Formula, Symmetry, Theory, Result
hcp Pd, P6_3/mmc, r2SCAN, unit-cell volume 29.98 Å³; number of atoms in the cell 2
ordered Cd0.5Hg0.5Se0.75Te0.25, Pm, LDA, unit-cell volume 234.2 Å³; number of atoms in the cell 8
LiBiO2, Iba2, r²SCAN+rVV10, unit-cell volume (32 atoms) 463.4 Å³
MgScAg2, P4/mmm, PBE, unit-cell volume 78.32 Å³; number of formula units Z 1
Sn3CuNi2, R-3c, r2SCAN, unit-cell volume (hexagonal axes) 627.9 Å³; number of formula units Z 6; volume per atom 17.44 Å³
Sc3CoNi2, P4/mmm, PET-OMat-S (machine-learned potential), unit-cell volume 93.93 Å³; number of formula units Z 1; volume per atom 15.65 Å³
Zr3Ti6CN2, C2/m, r²SCAN+D3(BJ)-ATM+SOC, unit-cell volume 365.2 Å³; number of formula units Z 2
Co2NiSi3, C2/m, PET-OMat-S (machine-learned potential), unit-cell volume (Z = 2) 134.6 Å³
BaFe2S3, Amm2, r2SCAN, unit-cell volume 539.3 Å³; number of atoms in the cell 24; volume per atom 22.47 Å³
BaN, C2/m, r²SCAN+D3, unit-cell volume (16 atoms) 385.4 Å³
MoCo8, I4/mmm, PET-OMat-S (machine-learned potential), unit-cell volume 201.7 Å³; number of formula units Z 2
ordered SrZr0.5Ti0.5O3, C2/m, rigid-ion Morse (force field), unit-cell volume (20 atoms) 262.0 Å³; volume per atom 13.10 Å³